At the HSE06 level, FeRuRhGe (F-43m) shows a net moment per formula unit of 4.98 μB.